First-principles data

- Gd3Pt (space group Pnma): r2SCAN meta-GGA enthalpy of formation -0.70 eV/atom
- Y3Au2 (space group P4/mbm): r2SCAN meta-GGA enthalpy of formation -0.76 eV/atom